Simulation summary

When a carbon-for-oxygen substitution in Rh2O3(II)-type In2O3 (Wyckoff 8d, x = 0.15, y = 0.39, z = 0.4, optimal growth conditions for forming this defect) is calculated with r2SCAN with HSE06 band edges (remark: further charges may be stable), the formation energy with Fermi level at valence band top (charge +4) is -5.17 eV, the formation energy with Fermi level at valence band top (charge +3) is -2.92 eV and the formation energy with Fermi level at valence band top (charge 0) is 4.32 eV.